Simulation summary

r2SCAN run on rocksalt RbF [Fm3̄m], (210) surface, a half-occupied layer of RbF termination above RbF, from the bulk band edges finished: E_vac − E_CBM = -0.17 eV
r2SCAN run on CeAg2UO2Se2 [P4mm] finished: resistivity × MFP, worst axis = 217 ×10⁻¹⁶ Ω m², degree of spin polarization of the current = 40 %
r2SCAN+U+rVV10 run on Sn₂NiO₅ [Pm] (remark: the magnetic order is undecided) finished: largest local moment = 1.67 Bohr magnetons, saturation magnetisation μ_0M_s = 0.05 T, energy gain of the FM state over the most stable alternative spin configuration = -88 meV per magnetic atom
HSE06 run on Ca3LaMn4O12 [Pm] finished: calculated energy gap for one spin direction = 3.89 eV
r2SCAN run on ScTaRu2 [P4/mmm] finished: enthalpy of formation = -0.66 eV/atom
RPA@r2SCAN run on RhPt3 [P4/nmm] (remark: doubtful: it includes the strain energy of another functional's geometry) finished: enthalpy of formation = 0.01 eV/atom
r2SCAN run on MnZnS₂ [P3m1], T/K = 300 finished: force from third-order IFCs as % of that from second-order IFCs at classical thermal displacements = 22, percentage contribution of four-phonon processes to the scattering of heat-carrying phonons = 24, percentage contribution of tunneling to thermal conductivity = 0.00
HSE06 run on NpHgAg₂O₆ [P1̄] finished: calculated E_g^dir = 0.91 eV, calculated E_gap with SO coupling = 0.74 eV